Computed values

When ilmenite magnesium metastannate is calculated with LDA, the unit cell volume (hexagonal axes) is 329.4 Å³ and the number of atoms in the cell is 30.
When AgNiSbCl in R3m is calculated with PBEsol, the unit cell volume (hexagonal axes, 12 atoms) is 232.3 Å³ and the volume per atom is 19.36 Å³.
We ran r2SCAN+U+rVV10 on Tl2MnCl5 in P4/mmm and found that its unit cell volume (8 atoms) is 225.4 Å³ and its volume per atom is 28.18 Å³.
We ran PBEsol on elemental gallium-I (remark: doubtful: the k-mesh, or the interpolation on it, may be too coarse) and found that its unit cell volume (8 atoms) is 155.4 Å³ and its volume per atom is 19.42 Å³.
We ran r2SCAN on B2 YIn in No. 221 and found that its unit cell volume is 52.92 Å³, its number of formula units Z is 1 and its volume per atom is 26.46 Å³.
We ran PET-OMAD-S (machine-learned potential) on CuGaO2 in Pna21 and found that its unit cell volume is 187.3 Å³ and its number of atoms in the cell is 16.
When GeSn2Se2Te in No. 156 is calculated with PET-OMAD-S (machine-learned potential), the unit cell volume (Z = 1) is 157.9 Å³.
We ran SevenNet-0 (machine-learned potential) on NiFe in No. 166 and found that its unit cell volume (hexagonal axes) is 67.63 Å³ and its number of formula units Z is 3.
We ran r2SCAN on MnBe3 in No. 25 and found that its unit cell volume (24 atoms) is 216.7 Å³.
We ran PBE on Al3S2 in R32 and found that its unit cell volume (hexagonal axes, Z = 3) is 372.8 Å³ and its volume per atom is 24.85 Å³.
We ran LDA on InBi2 in No. 191 and found that its unit cell volume is 88.59 Å³ and its number of atoms in the cell is 3.
We ran MACE-MPA-0 (machine-learned potential) on cubic caesium silver indium bromide and found that its unit cell volume is 1422 Å³, its number of atoms in the cell is 40 and its volume per atom is 35.54 Å³.
When Zr2(AsO4)2(SO4) in No. 9 is calculated with r2SCAN, the unit cell volume (Z = 4) is 1127 Å³.
We ran PBEsol on CsRbTiBr3I3 in No. 5 and found that its unit cell volume is 657.5 Å³ and its number of formula units Z is 2.
We ran PET-OMAD-S (machine-learned potential) on α-elemental boron and found that its unit cell volume (hexagonal axes) is 257.9 Å³, its number of atoms in the cell is 36 and its volume per atom is 7.165 Å³.
We ran r2SCAN+rVV10 on Hf4C3Sb in No. 194 and found that its unit cell volume (Z = 2) is 235.4 Å³.
We ran LDA on BaCaZn2Sn2 in No. 164 and found that its unit cell volume is 151.4 Å³ and its number of formula units Z is 1.
When zinc-blende cadmium monosulfide is calculated with r2SCAN, the unit cell volume (8 atoms) is 202.7 Å³ and the volume per atom is 25.34 Å³.
We ran rVV10 on TeBiCl in No. 36 and found that its unit cell volume (12 atoms) is 403.3 Å³.
When Ta2WMn5Al in No. 74 is calculated with r2SCAN, the unit cell volume (Z = 4) is 500.0 Å³.
When TaSbO5 in No. 26 is calculated with MACE-MPA-0+D3(BJ) (machine-learned potential) (remark: doubtful: the cells may differ in a second way, such as a distortion that only some of them made, so their differences needn't come from the stated change), the unit cell volume (14 atoms) is 196.9 Å³.
When niobium(II) sulfide in No. 166 is calculated with r2SCAN, the unit cell volume (hexagonal axes) is 284.0 Å³ and the number of atoms in the cell is 18.
When NiSbS4 in No. 10 is calculated with PET-OMat-S (machine-learned potential) (remark: doubtful: it relaxed to a cell whose proportions differ from the given one's by over 8%), the unit cell volume (Z = 1) is 128.1 Å³.
We ran MS-PBEl on chalcopyrite AgInSe2 in I-42d and found that its unit cell volume (Z = 4) is 456.2 Å³.
We ran PET-MAD-S 1.6 (machine-learned potential) on Cs6Sn2Bi5Sb in No. 1 and found that its unit cell volume (Z = 1) is 672.0 Å³ and its volume per atom is 48.00 Å³.
When niobium tetratelluride in No. 124 is calculated with BEEF-vdW, the unit cell volume (10 atoms) is 307.4 Å³.
When TaNbCN in Pmm2 is calculated with PET-OMat-S (machine-learned potential), the unit cell volume is 45.31 Å³ and the number of formula units Z is 1.
When Li2FeF4 in No. 65 is calculated with r2SCAN+U, the unit cell volume (14 atoms) is 203.1 Å³.
When CdZnO2 in No. 141 is calculated with r2SCAN, the unit cell volume is 185.2 Å³, the number of formula units Z is 4 and the volume per atom is 11.57 Å³.
We ran MACE-MPA-0 (machine-learned potential) on Cu2Al3 in No. 69 and found that its unit cell volume (20 atoms) is 282.9 Å³ and its volume per atom is 14.14 Å³.
When BiCuS in No. 1 is calculated with r2SCAN, the unit cell volume (Z = 2) is 143.4 Å³.
When Li3TaSe3S in No. 8 is calculated with PBEsol, the unit cell volume (16 atoms) is 378.8 Å³.